Computed values

r²SCAN gives Mn5S8 (space group F-43m) a magnetic polarization J of 0.43 T and a degree of spin polarisation at the Fermi energy of 100 %.
r²SCAN gives ordered Sr0.25Ca0.75 (space group #25) a magnetic polarization J of 0.005 T and a degree of spin polarisation at the Fermi energy of -29 %.
r²SCAN+rVV10 predicts that NbPu3Rb3S8 (space group #166) has a magnetic polarization J of 0.44 T.
r²SCAN predicts that Fe5As (space group #65) has a magnetic polarization J of 2.12 T and a degree of spin polarisation at the Fermi energy of -45 %.
r²SCAN+U gives VY2O5 (space group #19) a magnetic polarization J of 0.11 T.
r²SCAN+rVV10 gives VFr2Se3 (space group #63) a magnetic polarization J of 0.056 T.
r²SCAN predicts that Al3RuSc12 (space group #123) has a magnetic polarization J of 0.009 T and a degree of spin polarisation at the Fermi energy of 5 %.
r²SCAN gives PdLa2O5 (space group #87) a magnetic polarization J of 0.19 T and a degree of spin polarisation at the Fermi energy of -99 %.
r²SCAN+U predicts that YTiP2O8 (space group #5) has a magnetic polarization J of 0.081 T.
r²SCAN+U+rVV10 predicts that TiOI (space group #59) has a magnetic polarization J of 0.18 T.
r²SCAN gives CuFeMnGe2 (space group #51) a magnetic polarization J of 0.80 T and a degree of spin polarisation at the Fermi energy of -13 %.
r²SCAN+rVV10 predicts that ordered Cs0.5K0.5EuI3 (space group #38) has a magnetic polarization J of 0.34 T.
r²SCAN+rVV10 predicts that PuBaLiS3 (space group #11) has a magnetic polarization J of 0.38 T.
r²SCAN predicts that IrNi2Co (space group #8) has a magnetic polarization J of 0.98 T and a degree of spin polarisation at the Fermi energy of -55 %.
r²SCAN gives Ni4Zr (space group #12) a magnetic polarization J of 0.12 T and a degree of spin polarisation at the Fermi energy of -40 %.
r²SCAN+U predicts that NbV3(PO4)6 (space group P1) has a magnetic polarization J of 0.052 T.